Calculations on the neutral O vacancy (next to 1 Al, 2 Ga and 1 Mg) in Mg$_{2}$Ga$_{3}$AlO$_{8}$ [C2/m, #12] (vs. pure elements, 28 atoms/cell) with hybrid DFT (HSE06) (remark: doubtful: it includes the strain energy of another functional's geometry) yield a formation energy of 5.36 eV.